Computed values

Task: estimate the DFT-r2SCAN result for GaSrZn [Imm2, #44].
Answer: Sr 4d projected DOS at the Fermi level (states/eV per Sr atom) 0.57, Zn 3d projected DOS at the Fermi level (states/eV per Zn atom) 0.007, Ga 4s projected DOS at the Fermi level (states/eV per Ga atom) 0.022 and Ga 4p projected DOS at the Fermi level (states/eV per Ga atom) 0.34

Q: What does r²SCAN+DMFT at 600 K with a fixed double counting, paramagnetic give for Cr3NbSi3Ti2 [Amm2, #38] (double counting: fixed, bands: r2scan, kelvin: 600)?
A: The DMFT spectral gap in the paramagnetic state is 0.0 eV, the largest long-time local moment (z component, paramagnetic DMFT) is 0.80 μ_B and the largest DMFT instantaneous local moment m_inst along the spin quantisation axis is 2.11 μ_B.

Task: estimate the PBEsol+DMFT result for a Mn_{Cr} center in AlC3Cr2Ti2 MAX phase (25% Mn).
Answer: largest long-lived d-shell local moment in the paramagnetic state 1.563 μ_B and largest instantaneous d-shell magnetic moment 2.373 μ_B

Task: estimate the DFT-r2SCAN result for Hg2MgS4Zn [Cm, #8].
Answer: softest optical mode frequency at q = 0 (negative if unstable) 22.64 cm⁻¹

Task: estimate the DFT-HSE06 result for SiC [Imm2] (+1.5% biaxial strain in the (001) plane).
Answer: calculated band gap 1.1 eV
In experiments on unstrained SiC (3C), the band gap is 2.3 eV (indirect; same value listed for 0 K and room temperature).

Task: estimate the r²SCAN with HSE06 band edges result for a Mo_{i} center in germanium.
Answer: (+/0) defect level above the top of the valence band 0.35 eV and (+/0) defect level below the bottom of the conduction band 0.42 eV

Task: estimate the DFT-r2SCAN result for Al12Bi2O27Sr6 [R3, #146].
Answer: nearest-neighbour bond length d(Al–O) 1.74 angstrom, nearest-neighbour bond length d(Bi–O) 2.18 angstrom and nearest-neighbour bond length d(Sr–O) 2.47 angstrom

Task: estimate the DFT-r2SCAN result for Al3ScSi2Y [Cm, #8].
Answer: shortest Si–Si distance 2.35 angstrom, nearest-neighbour bond length d(Al–Si) 2.54 angstrom, nearest-neighbour bond length d(Y–Si) 2.81 angstrom and nearest-neighbour bond length d(Sc–Si) 2.82 angstrom

Q: What does DFT-r2SCAN give for HfN6Ti4 [Cmcm, #63]?
A: The principal EFG component Vzz at the Hf site is 36.6 ×10²¹ V/m², the EFG asymmetry parameter η at the Hf site is 0.87, the magnitude of the Hf quadrupole coupling constant is 2979 MHz and the highest NQR transition frequency for Hf is 587 MHz.

Q: What does DFT-r2SCAN give for Sr3AgZn3 [C2/m]?
A: The shortest Zn–Zn distance is 2.59 angstrom, the nearest-neighbour bond length d(Ag–Zn) is 2.72 angstrom and the nearest-neighbour bond length d(Sr–Zn) is 3.27 angstrom.

Q: What does r²SCAN+rVV10 give for GeS(001) (Pnma) on a HfO2(010) (Pbca) substrate?
A: The work of separation is 0.509 J/m2, the shortest interatomic distance across the interface is 2.16 angstrom and the dipole-induced potential shift at the interface is -0.269 eV.

Task: estimate the r²SCAN, against HSE06's band edges result for a Co_{i} center in CdP4Si2Zn [I-4, #82].
Answer: donor transition level below the conduction band minimum 1.14 eV, acceptor CTL w.r.t. VBM 1.70 eV and deepest defect level measured from the nearest band edge 0.99 eV

Q: What does DFT-r2SCAN give for LaPt3Al6 [P21/m]?
A: The ρλ along the worst axis is 52.3 ×10⁻¹⁶ Ω m².

Task: estimate the DFT-r2SCAN result for the 237Np nuclear gamma resonance (NGR) spectrum of Cl6InNpTl [P42nm, #102].
Answer: isomer shift at Np nuclei (NpAl2 standard) -3 mm/s

Q: What does DFT-r2SCAN give for ClCuO2Sr2 [R-3m, #166]?
A: The average Bader volume of Sr is 18.5 Å^3, the average Bader volume of Cu is 23.7 Å^3, the average Bader volume of O is 17.4 Å^3 and the average Bader volume of Cl is 32.0 Å^3.

Task: estimate the r²SCAN+rVV10 with HSE06 band edges result for a Vac_{Pr} center in CsPrS2 [R-3m, #166] (in the growth that favours it most) (remark: further charges may be stable).
Answer: ΔEf(q = +3) with the Fermi energy at the VBM 1.02 eV, ΔEf(q = +2) with the Fermi energy at the VBM 1.77 eV, ΔEf(q = +1) with the Fermi energy at the VBM 2.33 eV, ΔEf(q = 0) with the Fermi energy at the VBM 3.89 eV, ΔEf(q = -1) with the Fermi energy at the VBM 4.96 eV and ΔEf(q = -2) with the Fermi energy at the VBM 6.24 eV